First-principles data

With r²SCAN, we obtain for niobium on the silicon site (Nb$_{Si}$) in SiN$_{2}$ (Pa$\bar{3}$, no. 205) (1/16 substitution) (remark: doubtful) a largest spin moment on one atom of 0.531 μB.
With PBEsol+D3(BJ), we obtain for CuF$_{3}$ (C2/m, no. 12) a largest spin moment on one atom of 1.069 μB.